We ran DFT-r2SCAN on SrMnFeAs2 (I-4m2) and found that its formation energy relative to the convex hull is 39 meV atom⁻¹, its E_coh per atom is 3.83 eV/atom, its density of states at the Fermi level is 0.08 per eV per atom, its γ_band is 0.95 mJ/(mol K²) and its theoretical density is 5.56 g/cc.

We ran DFT-r2SCAN on MgZn4Ga (F-43m) and found that its formation energy relative to the convex hull is 87 meV atom⁻¹, its E_coh per atom is 1.74 eV/atom, its density of states at the Fermi level is 0.29 per eV per atom, its γ_band is 4.02 mJ/(mol K²) and its theoretical density is 6.11 g/cc.